Calculated properties

Task: estimate the SevenNet-l3i5 (machine-learned potential) result for cubic YAl3N4 (P-43m).
Answer: volume of the unit cell (8 atoms) 100.4 Å³ and volume per atom 12.55 Å³

Q: What does rev-vdW-DF2 give for In2NP (R-3m)?
A: The volume of the unit cell (hexagonal axes) is 205.9 Å³ and the number of atoms in the cell is 12.

Q: What does DFT-r2SCAN give for La4Ga2Sn5 (P2/m)?
A: The volume of the unit cell (Z = 1) is 314.2 Å³.

Task: estimate the PET-OMat-S (machine-learned potential) result for V2Si (I4/mmm).
Answer: volume of the unit cell (6 atoms) 78.69 Å³

Q: What does r2SCAN+rVV10 give for orthorhombic RbAgZrS3 (Cmcm)?
A: The volume of the unit cell (Z = 4) is 566.2 Å³ and the volume per atom is 23.59 Å³.

Q: What does DFT-PBEsol give for monoclinic Hg2Al5In3Sb8Te2 (Pm)?
A: The volume of the unit cell is 635.7 Å³ and the number of formula units Z is 1.

Task: estimate the DFT-r2SCAN result for trigonal LiScSe2 (P-3m1).
Answer: volume of the unit cell (4 atoms) 82.55 Å³ and volume per atom 20.64 Å³

Task: estimate the PBE+D3(BJ) result for monoclinic HfZrSe4 (C2/m).
Answer: volume of the unit cell 290.9 Å³ and number of formula units Z 2

Q: What does r2SCAN+rVV10 give for triclinic LiHgZnInSe2S2 (P1)?
A: The volume of the unit cell is 191.0 Å³ and the number of atoms in the cell is 8.

Q: What does rigid-ion Morse (force field) give for orthorhombic LiMgFeO3 (Imm2)?
A: The volume of the unit cell (Z = 2) is 105.5 Å³.

Task: estimate the EAM (force field) result for Zr6FeCo5 (Cmmm).
Answer: volume of the unit cell (Z = 2) 383.8 Å³ and volume per atom 15.99 Å³

Task: estimate the r2SCAN+rVV10 result for monoclinic LiInGeS4 (Pc).
Answer: volume of the unit cell 323.5 Å³, number of atoms in the cell 14 and volume per atom 23.11 Å³

Q: What does DFT-PBEsol give for MgHgZn2Te3Se (Cm)?
A: The volume of the unit cell is 467.7 Å³ and the number of formula units Z is 2.

Task: estimate the DFT-r2SCAN result for rocksalt ZrN (Fm-3m).
Answer: volume of the unit cell 96.55 Å³ and number of formula units Z 4

Task: estimate the DFT-r2SCAN result for orthorhombic Hg3SeTe2 (Imm2).
Answer: volume of the unit cell (12 atoms) 401.2 Å³

Q: What does SevenNet-l3i5 (machine-learned potential) give for rhombohedral Sr2LaNbO6 (R-3)?
A: The volume of the unit cell (hexagonal axes, 30 atoms) is 470.4 Å³ and the volume per atom is 15.68 Å³.